At the DFT-r2SCAN level, tetragonal Zr4IrAl [I422, tetragonal] shows an E_above_hull of 61 meV/atom, an atomization energy per atom of 6.10 eV atom⁻¹, a density of states at the Fermi level of 0.78 per eV per atom, an unrenormalized Sommerfeld coefficient γ0 of 11.04 mJ/(mol K²), a mass density of 7.97 g/cc and a formation energy per atom including spin-orbit coupling of -0.524 eV atom⁻¹.
At the DFT-r2SCAN level, La2Ir3Pd2B4 [Fmmm] shows an E_above_hull of 99 meV/atom, an atomization energy per atom of 6.33 eV atom⁻¹, a density of states at the Fermi level of 0.40 per eV per atom, an unrenormalized Sommerfeld coefficient γ0 of 10.3 mJ/(mol K²), a mass density of 11.4 g/cc and a formation energy per atom including spin-orbit coupling of -0.672 eV atom⁻¹.